Computed values

Calculations on Pt$_7$Ag$_4$ in C2/m with EAM (force field) yield a conventional cell volume of 336.4 Å³ and a number of atoms in the cell of 22.
Calculations on Ca$_4$Mg$_4$SnGe$_3$ in I4mm with DFT (LDA) yield a conventional cell volume of 569.1 Å³, a number of formula units Z of 2 and a volume per atom of 23.71 Å³.
Calculations on Ti$_2$InC in P6$_3$/mmc with revPBE yield a conventional cell volume (Z = 2) of 123.8 Å³.
With r2SCAN+rVV10, we obtain for ThBeSi in I4$_1$md a conventional cell volume (12 atoms) of 228.6 Å³.